First-principles data

[r2SCAN+rVV10] triclinic C₃₀H₃₆Br₂N₂O₄ in No. 2: enthalpy of formation = -0.2 eV atom⁻¹